| Compound | Symmetry | Theory | Unit cell volume [Å³] | Number of formula units Z |
|---|---|---|---|---|
| Pt2S6SeSn2Te | Cm | HSE06+D3(BJ) | 502.8 | 2 |